Pd-alloyed Cu6Sn5 (Pd site fraction 1/12 on the Cu sublattice) / r²SCAN / excess volume relative to the pure elements -6.04 % / ΔfH -0.0900 eV/atom / E(compound) − E(competing phases) 0.0050 eV/atom
CaNb2O3(PO4)2 (space group C2/c) / r²SCAN / molar heat capacity at constant volume at 50 K 37 J/(mol K) / molar heat capacity at constant volume at 100 K 109 J/(mol K) / molar heat capacity at constant volume at 200 K 213 J/(mol K) / molar heat capacity at constant volume at 298 K 272 J/(mol K) / molar heat capacity at constant volume at 600 K 350 J/(mol K) / molar heat capacity at constant volume at 1000 K 379 J/(mol K)
Sr2Ni2Ag (space group Immm) / r²SCAN / energy above the convex hull 139 meV per atom / cohesive energy of the solid 3.15 eV atom⁻¹ / density of states at the Fermi level 0.46 per eV per atom / Sommerfeld constant without mass enhancement 5.35 mJ/(mol K²) / density 6.02 g cm⁻³
Co2Ti3Ge4 (space group C2/m) / PBEsol+DMFT / Sommerfeld parameter γ 14.328 mJ/(mol K²)
CuAuIn2S4 (space group Fmm2) / r²SCAN / 50 K vibrational entropy 52.0 J/(mol K) / 100 K vibrational entropy 117.6 J/(mol K) / 200 K vibrational entropy 217.6 J/(mol K) / 298 K vibrational entropy 288.0 J/(mol K) / 600 K vibrational entropy 421.6 J/(mol K) / 1000 K vibrational entropy 522.4 J/(mol K)
Sc4Mg3Pt (space group P4/mmm) / r²SCAN / energy above the convex hull 45 meV per atom / cohesive energy of the solid 3.74 eV atom⁻¹ / density of states at the Fermi level 0.65 per eV per atom / Sommerfeld constant without mass enhancement 12.32 mJ/(mol K²) / density 4.30 g cm⁻³ / formation energy with SOC -0.366 eV atom⁻¹
Ba4Rh2AuZn (space group P-6m2) / PBEsol+DMFT / Sommerfeld parameter γ 15.128 mJ/(mol K²)
Co2TaSi2 (space group I4/mmm) / PBEsol+DMFT (remark: doubtful: differences from other cells or methods may come from unequal k-meshes, smearings or other settings) / Sommerfeld parameter γ 5.970 mJ/(mol K²)